Calculated properties

* UInK2Br6 in C2/m, monoclinic: r2SCAN+U effective density of valence states at 300 K 9.4e+20 per cm³, distance to the next valence band of its spin 0.00 eV, distance to the valence top of the other spin 1.21 eV
* Gd2(C3H2O6)3·6H2O in R32, rhombohedral: r2SCAN+rVV10 effective density of valence states at 300 K 2.3e+20 per cm³, distance to the next valence band of its spin 0.00 eV, distance to the valence top of the other spin 0.01 eV
* LiKSbCl6 in P-31c, trigonal: r2SCAN+rVV10 effective density of valence states at 300 K 1e+21 per cm³, distance to the next valence band of its spin 0.00 eV, distance to the valence top of the other spin 1.71 eV
* C44H28LiN4 in P-1, triclinic: r2SCAN+rVV10 effective density of valence states at 300 K 5.7e+20 per cm³, distance to the next valence band of its spin 0.00 eV
* CrYTlCl6 in C2, monoclinic: r2SCAN+U+rVV10 effective density of valence states at 300 K 5.9e+20 per cm³, distance to the next valence band of its spin 0.89 eV, distance to the valence top of the other spin 1.58 eV
* Li2MgMn3O8 in P4332: r2SCAN+U effective density of valence states at 300 K 9.7e+20 per cm³, distance to the next valence band of its spin 0.00 eV, distance to the valence top of the other spin 0.34 eV
* Sn2MnLa6S14 in P3, trigonal: r2SCAN effective density of valence states at 300 K 3.3e+20 per cm³, distance to the next valence band of its spin 0.00 eV, distance to the valence top of the other spin 0.54 eV
* C10H13Cl3CoN4 in Cc, monoclinic: r2SCAN+rVV10 effective density of valence states at 300 K 8.1e+20 per cm³, distance to the next valence band of its spin 0.00 eV, distance to the valence top of the other spin 0.30 eV
* Cs2Co3F8 in C2/m: r2SCAN+U effective density of valence states at 300 K 2.5e+20 per cm³, distance to the next valence band of its spin 0.08 eV, distance to the valence top of the other spin 0.70 eV
* AuPdRb2O4 in Amm2, orthorhombic: r2SCAN effective density of valence states at 300 K 9.9e+19 per cm³, distance to the next valence band of its spin 0.03 eV, distance to the valence top of the other spin 0.23 eV
* CoSeO4·5H2O in P-1: r2SCAN+U+rVV10 effective density of valence states at 300 K 5.9e+20 per cm³, distance to the next valence band of its spin 0.00 eV, distance to the valence top of the other spin 0.35 eV
* MnCs4S4 in P42/nmc, tetragonal: r2SCAN+rVV10 effective density of valence states at 300 K 9.5e+19 per cm³, distance to the next valence band of its spin 0.11 eV, distance to the valence top of the other spin 0.85 eV
* Li4GdSbO6 in C2: r2SCAN effective density of valence states at 300 K 1.3e+20 per cm³, distance to the next valence band of its spin 0.19 eV, distance to the valence top of the other spin 0.25 eV
* RhCr3S6 in R-3, rhombohedral: r2SCAN effective density of valence states at 300 K 1.4e+20 per cm³, distance to the next valence band of its spin 0.05 eV, distance to the valence top of the other spin 0.08 eV
* Cu2GdNaF8 in I422, tetragonal: r2SCAN effective density of valence states at 300 K 7.2e+20 per cm³, distance to the next valence band of its spin 0.00 eV, distance to the valence top of the other spin 0.19 eV
* TiTlNa2Cl6 in P1, triclinic: r2SCAN+U+rVV10 effective density of valence states at 300 K 9e+19 per cm³, distance to the next valence band of its spin 1.20 eV, distance to the valence top of the other spin 1.17 eV